First-principles data

Crystal	Symmetry	Method	CV at 50 K [J/(mol K)]	CV at 100 K [J/(mol K)]	CV at 200 K [J/(mol K)]	CV at 298 K [J/(mol K)]	CV at 600 K [J/(mol K)]	CV at 1000 K [J/(mol K)]	measured
monoclinic AuBrF6	P21, monoclinic	r2SCAN+rVV10	52.0	95.2	143.2	167.2	189.6	196.0	-
tetragonal CsNaTe	P4/nmm, tetragonal	r2SCAN+rVV10	45.0	63.3	71.4	73.2	74.4	74.7	-
monoclinic FeI2	C2/m, monoclinic	r2SCAN+U+rVV10	40.8	62.1	71.1	73.2	74.4	74.7	FeI2 (P-3m1): heat capacity = 20.12 cal/(mol K) (298 K)
Yb3P6O6N8	P-3	DFT-r2SCAN	78	150	271	354	485	536	-